1. CrAs₂ (space group Cmc2₁, No. 36): PBEsol+DMFT γ 4.266 mJ/(mol K²)